RhPt<sub>3</sub> [#123] / DFT (r2SCAN) / volume of the conventional unit cell (4 atoms) 59.63 Å³
Ta<sub>2</sub>W<sub>4</sub>Mo [#166] / DFT (r2SCAN) / volume of the conventional unit cell (hexagonal axes, 21 atoms) 343.8 Å³
Ag<sub>3</sub>AuSn<sub>2</sub> [#164] / DFT-PBEsol / volume of the conventional unit cell (Z = 1) 116.3 Å³ / volume per atom 19.39 Å³
LiWO<sub>3</sub> [#161] / DFT (r2SCAN) / volume of the conventional unit cell (hexagonal axes, Z = 6) 311.7 Å³
AuSn<sub>4</sub> [#88] / PET-MAD-S 1.6 (machine-learned potential) / volume of the conventional unit cell 521.3 Å³ / number of formula units Z 4 / volume per atom 26.06 Å³
Sc<sub>2</sub>InN<sub>3</sub> [#139] / PET-MAD-S 1.6 (machine-learned potential) / volume of the conventional unit cell 141.1 Å³ / number of atoms in the cell 12 / volume per atom 11.76 Å³
CaLa2Ga3 [P4/mmm] / HISS / volume of the conventional unit cell (Z = 1) 156.6 Å³ / volume per atom 26.10 Å³
Bi<sub>2</sub>O<sub>2</sub>Se [#139] / WC / volume of the conventional unit cell (Z = 2) 187.9 Å³ / volume per atom 18.79 Å³